Calculated properties

1. Hg1 Pb1 Se4 Sn2 [No. 12]: r2SCAN meta-GGA unit cell volume (Z = 2) 432.5 Å³
2. Dy4 Ir7 Sb6 [No. 229]: DFT (PBE) cell volume (Z = 2) 679.7 Å³
3. Zr2Ti4GeAs2 [Amm2]: PET-MAD-S 1.6 (machine-learned potential) unit cell volume (18 atoms) 318.0 Å³
4. Nb5GaSn2 [I4/mcm]: r2SCAN meta-GGA cell volume V 587.2 Å³, number of atoms in the cell 32